DFT results

With GGA-PBEsol, we obtain for α-CdSO4 a unit cell volume of 147.1 Å³ and a number of formula units Z of 2.